Calculated properties

Calculations on cubic Cr1 Ni1 in Pm-3m with DFT (PBEsol) yield a magnetic moment per formula unit of 0.00 μB.
With r2SCAN+rVV10, we obtain for CaGa2P2 in P63/mmc a magnetic moment per formula unit of 0.00 μB.
Calculations on monoclinic C6 Hf2 Sc1 Ta3 in C2/m with r2SCAN meta-GGA yield a magnetic moment per formula unit of 0.00 μB.
Calculations on rhombohedral Li1 O6 Sb1 Te1 in R3 with optB86b-vdW yield a magnetic moment per formula unit of 0.00 μB.
With r2SCAN+rVV10, we obtain for rhombohedral Ge2 Se1 Te1 in R3m a magnetic moment per formula unit of 0.00 μB.
Calculations on cubic Al1 Co1 Cu1 Rh1 in F-43m with DFT (PBE) (remark: another spin order may be lower) yield a magnetic moment per formula unit of 1.09 μB.
With r2SCANh, we obtain for marcasite-type RuSb2 in Pnnm a magnetic moment per formula unit of 0.00 μB.
With r2SCAN meta-GGA, we obtain for NaSn3As4 in R-3m a magnetic moment per formula unit of 0.00 μB.
Calculations on Z phase (CrNbN) with DFT (PBEsol) yield a magnetic moment per formula unit of 0.00 μB.
Calculations on NaLi2Sb in Fm-3m with r2SCAN+rVV10 yield a magnetic moment per formula unit of 0.00 μB.
With r2SCAN meta-GGA, we obtain for tetragonal Fe4 La3 Na1 O12 in I4/mmm a magnetic moment per formula unit of 0.00 μB.
Calculations on rhombohedral Cl6 Ir1 V1 in R-3 with r2SCAN+U yield a magnetic moment per formula unit of 0.00 μB.
With r2SCAN meta-GGA, we obtain for tetragonal Hf3 Ti1 Zn12 in P4/mmm a magnetic moment per formula unit of 0.00 μB.
With DFT (PBE), we obtain for cubic Mn1 Mo1 in Pm-3m a magnetic moment per formula unit of 0.00 μB.
With r2SCAN+rVV10, we obtain for triclinic In1 Rb2 Tl2 in P1 a magnetic moment per formula unit of 0.00 μB.
Calculations on rhombohedral I1 K2 N1 O3 in R32 with r2SCAN meta-GGA yield a magnetic moment per formula unit of 0.00 μB.
With r2SCAN meta-GGA, we obtain for orthorhombic B2 Cu1 Rh2 Tb1 in Cmmm (remark: 4f moments left out) a magnetic moment per formula unit of 0.00 μB.
Calculations on rhombohedral F6 Fr1 Ir1 in R-3 with BEEF-vdW (remark: another spin order may be lower) yield a magnetic moment per formula unit of 2.0 μB.
With r2SCAN meta-GGA, we obtain for TiFeGe in P-62m a magnetic moment per formula unit of 0.00 μB.
Calculations on tetragonal As2 Fe2 Sr1 in I4/mmm with rVV10 (remark: in its own antiferromagnetic order) yield a magnetic moment per formula unit of 0.00 μB.
Calculations on trigonal Re1 S2 Se2 Ta1 in P3m1 with DFT-LDA yield a magnetic moment per formula unit of 0.00 μB.
With r2SCAN meta-GGA, we obtain for cubic Ag1 H1 Pd3 in Pm-3m a magnetic moment per formula unit of 0.00 μB.
Calculations on full-Heusler Fe2VSn with DFT (PBE) (remark: in its own antiferromagnetic order) yield a magnetic moment per formula unit of 0.00 μB.
With r2SCAN+rVV10, we obtain for tetragonal P1 Se4 Th5 in I4/mmm a magnetic moment per formula unit of 0.00 μB.
With HSE06 hybrid DFT, we obtain for cubic Al3 Fe4 Ga1 Ir4 Mn4 in P-43m (remark: another spin order may be lower) a magnetic moment per formula unit of 31.37 μB.
Calculations on Ta4TiCN4 in P3m1 with DFT (PBEsol) (remark: another spin order may be lower) yield a magnetic moment per formula unit of 0.62 μB.
Calculations on tetragonal Fe1 Na3 O4 in I4/mmm with HSE06 hybrid DFT (remark: not the ground state) yield a magnetic moment per formula unit of 5.00 μB.
With WC, we obtain for tetragonal C2 In2 Mn3 Re3 in P-4m2 (remark: not the ground state) a magnetic moment per formula unit of 6.35 μB.
Calculations on hexagonal Cd1 P1 Rb1 in P6_3/mmc with HSE06 hybrid DFT yield a magnetic moment per formula unit of 0.00 μB.
Calculations on tetragonal Ba1 Cu1 Fe1 O5 Y1 in P4/nmm with r2SCAN+U yield a magnetic moment per formula unit of 0.00 μB.
Calculations on NaNbN2 in Pna21 with r2SCAN+rVV10 yield a magnetic moment per formula unit of 0.00 μB.
With vdW-DF-cx, we obtain for hexagonal Ba1 S3 Ta1 in P6_3/mmc a magnetic moment per formula unit of 0.00 μB.